First-principles data

Ga2Ag2TeSe3 (space group No. 5), N on the Te site, in the growth that favours it most by r2SCAN+rVV10 with HSE06 band edges => energy of defect formation with the Fermi level at the gap centre 2.47 eV
rhombohedral perovskite AlLaO3, Sm on the La site, in the growth that favours it most by r2SCAN with HSE06 band edges => energy of defect formation with the Fermi level at the gap centre 0.21 eV
zircon-type LuVO4 (space group I41/amd), interstitial Lu, in the growth that favours it most by r2SCAN with HSE06 band edges (remark: further charges may be stable) => energy of defect formation with the Fermi level at the gap centre 1.34 eV
chalcopyrite SnMgAs2, Sb on the Sn site, in the growth that favours it most by r2SCAN+rVV10 with HSE06 band edges => energy of defect formation with the Fermi level at the gap centre 0.66 eV
cubic diamond (C), Zn interstitial, in the growth that favours it most by r2SCAN with HSE06 band edges => energy of defect formation with the Fermi level at the gap centre 20.32 eV
CuY3GeSe7 (space group No. 173), F on the Se site, site 6c at 0.11 0.26 0.45, in the growth that favours it most by r2SCAN with HSE06 band edges => energy of defect formation with the Fermi level at the gap centre 1.58 eV
monoclinic Ga2O3, Zr on the Ga site, site 4i at 0.34 0 0.19, in the growth that favours it most by r2SCAN with HSE06 band edges (remark: further charges may be stable) => energy of defect formation with the Fermi level at the gap centre -0.45 eV
Sc2GeSe4 (space group No. 227), H interstitial, in the growth that favours it most by r2SCAN+rVV10 with HSE06 band edges (remark: further charges may be stable) => energy of defect formation with the Fermi level at the gap centre 0.69 eV
α-Tb2S3, Li interstitial, in the growth that favours it most by r2SCAN with HSE06 band edges (remark: Its formation energy is below zero at every Fermi level, so either the crystal takes up this defect in bulk, or a competing phase that would limit it isn't listed) => energy of defect formation with the Fermi level at the gap centre -0.77 eV
brannerite-type V2MgO6, Li on the Mg site, in the growth that favours it most by r2SCAN with HSE06 band edges => energy of defect formation with the Fermi level at the gap centre 0.87 eV
MoO3 (space group No. 176), H interstitial, in equilibrium with the phases into which the crystal would decompose by r2SCAN with HSE06 band edges => energy of defect formation with the Fermi level at the gap centre 0.39 eV
In2Sr3P4 (space group No. 58), native P interstitial, in the growth that favours it most by r2SCAN+rVV10 with HSE06 band edges => energy of defect formation with the Fermi level at the gap centre 1.55 eV
AlSb (space group No. 216), native Al interstitial, in the growth that favours it most by r2SCAN+rVV10 with HSE06 band edges => energy of defect formation with the Fermi level at the gap centre 2.18 eV
luzonite Cu3AsS4, F on the S site, in the growth that favours it most by r2SCAN with HSE06 band edges (remark: further charges may be stable) => energy of defect formation with the Fermi level at the gap centre 0.99 eV
zinc-blende HgS, missing Hg atom, in the growth that favours it most by r2SCAN+rVV10 with HSE06 band edges => energy of defect formation with the Fermi level at the gap centre 1.10 eV
TiCu2Se3 (space group No. 12), Nb on the Ti site, in the growth that favours it most by r2SCAN with HSE06 band edges (remark: further charges may be stable) => energy of defect formation with the Fermi level at the gap centre 0.80 eV
Bi2Mg2Ca (space group No. 164), La on the Ca site, in the growth that favours it most by r2SCAN+rVV10 with HSE06 band edges (remark: further charges may be stable) => energy of defect formation with the Fermi level at the gap centre -0.01 eV
HfAgCsTe3 (space group No. 11), Ba on the Cs site, in the growth that favours it most by r2SCAN+rVV10 with HSE06 band edges => energy of defect formation with the Fermi level at the gap centre 0.84 eV
brannerite-type V2ZnO6 (space group No. 12), native O interstitial, in the growth that favours it most by r2SCAN with HSE06 band edges => energy of defect formation with the Fermi level at the gap centre 2.48 eV
AlCa3N3 (space group No. 14), H interstitial, in the growth that favours it most by r2SCAN with HSE06 band edges (remark: further charges may be stable) => energy of defect formation with the Fermi level at the gap centre 0.84 eV
hexagonal CdCsBr3, Ba on the Cs site, in the growth that favours it most by r2SCAN+rVV10 with HSE06 band edges => energy of defect formation with the Fermi level at the gap centre 0.38 eV
SrCaSi (space group Pnma), Si vacancy, in the growth that favours it most by r2SCAN with HSE06 band edges (remark: further charges may be stable) => energy of defect formation with the Fermi level at the gap centre 0.41 eV
BiIrS (space group P213), P on S's site, in the growth that favours it most by r2SCAN with HSE06 band edges => energy of defect formation with the Fermi level at the gap centre 1.00 eV
CdHgSeS (space group No. 160), Se antisite on the S site, in the growth that favours it most by r2SCAN+rVV10 with HSE06 band edges (remark: Its formation energy is below zero at every Fermi level, so either the crystal takes up this defect in bulk, or a competing phase that would limit it isn't listed) => energy of defect formation with the Fermi level at the gap centre -0.11 eV
YBS3O12 (space group No. 15), Zr on the Y site, in the growth that favours it most by r2SCAN with HSE06 band edges => energy of defect formation with the Fermi level at the gap centre 1.61 eV
Er2HfS5 (space group Pnma), Er on Hf's site, in the growth that favours it most by r2SCAN with HSE06 band edges (remark: further charges may be stable) => energy of defect formation with the Fermi level at the gap centre 0.41 eV
fluoborite (Mg3BO3F3), Cl on the O site, in the growth that favours it most by r2SCAN with HSE06 band edges => energy of defect formation with the Fermi level at the gap centre 2.52 eV
Zr3SiO8 (space group No. 121), Ni on the Zr site, site 4d at 0 0.5 0.25, in the growth that favours it most by r2SCAN with HSE06 band edges => energy of defect formation with the Fermi level at the gap centre 0.52 eV
Zn2Si2As3P (space group No. 5), As antisite on the P site, in the growth that favours it most by r2SCAN with HSE06 band edges => energy of defect formation with the Fermi level at the gap centre -0.01 eV
Ga2CaAs2 (space group No. 166), O on the As site, in the growth that favours it most by r2SCAN with HSE06 band edges => energy of defect formation with the Fermi level at the gap centre 1.22 eV
Ga4Sr3O9 (space group No. 2), Tb on the Sr site, site 2i at 0.06 0.05 0.19, in the growth that favours it most by r2SCAN with HSE06 band edges (remark: further charges may be stable) => energy of defect formation with the Fermi level at the gap centre -0.62 eV
2H-ScCuO2, Sc antisite on the Cu site, in the growth that favours it most by r2SCAN with HSE06 band edges (remark: further charges may be stable) => energy of defect formation with the Fermi level at the gap centre 5.23 eV